Simulation summary

Within GGA-PBEsol, Pd2RuIrGe2 in P-6m2 is found to have a cell volume V of 85.75 Å³ and a number of formula units Z of 1.
tetragonal Al6CuCa in P4/mmm, no. 123 was studied in GAM, where its cell volume (Z = 1) equals 142.6 Å³.
Within OFR2, tetragonal Hf5Si4 in P41212, no. 92 is found to have a unit cell volume of 628.9 Å³ and a number of formula units Z of 4.
Within GGA-PBE, tetragonal SnPbTl2I6 in P4/mmm, no. 123 is found to have a cell volume of 499.1 Å³ and a number of formula units Z of 1.
Within r²SCAN, Sr(BF4)2 in I4/m is found to have a unit cell volume (22 atoms) of 349.4 Å³.
Within GGA-PBE, trigonal elemental sulfur (S) in P3121, no. 152 (remark: doubtful) is found to have a unit cell volume of 96.96 Å³ and a number of atoms in the cell of 3.
Within r2SCAN+rVV10, LaSn2 in Cmcm is found to have a cell volume of 356.3 Å³, a number of formula units Z of 4 and a volume per atom of 29.69 Å³.
orthorhombic Be2AsN3 in Cmc21, no. 36 was studied in PBEsol+D3(BJ), where its cell volume equals 204.5 Å³ and its number of atoms in the cell equals 24.
tetragonal MnMgRb2F6 in P4/mmm, no. 123 was studied in PBEsol+U (remark: not the ground state), where its unit cell volume (10 atoms) equals 143.5 Å³.
hexagonal Co3Hf3GeSi2 in P-6, no. 174 was studied in GGA-PBEsol, where its unit cell volume (9 atoms) equals 128.7 Å³.
monoclinic dibarium silicate (Ba2SiO4) in P21/m, no. 11 was studied in r²SCAN, where its conventional cell volume equals 247.4 Å³ and its number of formula units Z equals 2.
Within r²SCAN, orthorhombic Nb5Sr2O10 in Amm2, no. 38 is found to have a unit cell volume (34 atoms) of 469.5 Å³ and a volume per atom of 13.81 Å³.